Formula, Space group, Functional, Result
Nb2FeO6, Pbcn, r²SCAN+U, volume of the conventional unit cell 415.8 Å³; number of atoms in the cell 36
ordered ZnSe0.5Te0.5, P3m1, SCAN, volume of the conventional unit cell 100.8 Å³; number of atoms in the cell 4
SnCdPbTe3, Cm, GGA-PBEsol, volume of the conventional unit cell 731.4 Å³; number of formula units Z 4; volume per atom 30.47 Å³
KNaAu2, P4/mmm, GGA-PBEsol, volume of the conventional unit cell 97.60 Å³; number of formula units Z 1
Ca2LaN2, C2/m, HSE, volume of the conventional unit cell (Z = 2) 222.7 Å³
CaMg2I6, C2/m, DFT-LDA, volume of the conventional unit cell (Z = 2) 613.9 Å³
Si4B4O7N4H2, P-1, r²SCAN, volume of the conventional unit cell (Z = 2) 555.7 Å³
In2AlPS3, Cm, r²SCAN+rVV10, volume of the conventional unit cell (14 atoms) 350.0 Å³
TaCrF6, I4/mmm, r²SCAN, volume of the conventional unit cell 275.2 Å³; number of formula units Z 2
PbS, P4/mnc, r²SCAN+rVV10, volume of the conventional unit cell (60 atoms) 1580 Å³; volume per atom 26.34 Å³
ZnCu2Au, I4/mmm, TM, volume of the conventional unit cell (8 atoms) 106.3 Å³; volume per atom 13.29 Å³
Pd2YP2, I4/mmm, r²SCAN, volume of the conventional unit cell 164.5 Å³; number of atoms in the cell 10; volume per atom 16.45 Å³
GaAs, -, GGA-PBE, volume of the conventional unit cell (Z = 4) 191.9 Å³
Al6P5As, Pmm2, GGA-PBE, volume of the conventional unit cell 255.3 Å³; number of formula units Z 1
3R-CaSi2, R-3m, MACE-MPA-0 (machine-learned potential), "volume of the conventional unit cell (hexagonal axes, 9 atoms) 197.9 Å³"
B2 AlRu, -, CHGNet 0.3.0 (machine-learned potential), volume of the conventional unit cell 26.96 Å³; number of formula units Z 1
SnGeSi6, Cm, DFT-LDA, volume of the conventional unit cell 339.1 Å³; number of atoms in the cell 16
ordered HgS0.5Se0.25Te0.25, I-42m, MACE-MPA-0 (machine-learned potential), volume of the conventional unit cell (16 atoms) 488.6 Å³
RuAlO3, C2/c, r²SCAN, volume of the conventional unit cell (160 atoms) 1550 Å³
Ba3Si, Cmcm, r²SCAN+rVV10, volume of the conventional unit cell (Z = 4) 726.7 Å³
MgBe2P2O8, P21/c, r²SCAN, volume of the conventional unit cell 530.9 Å³; number of formula units Z 4; volume per atom 10.21 Å³
Pb2Mo, I4/mcm, HSE, volume of the conventional unit cell 267.2 Å³; number of atoms in the cell 12
Al4P3As, Pmm2, GGA-PBEsol, volume of the conventional unit cell 168.2 Å³; number of formula units Z 1
ZnPt2Si, P21/m, MACE-MPA-0 (machine-learned potential), volume of the conventional unit cell 127.3 Å³; number of formula units Z 2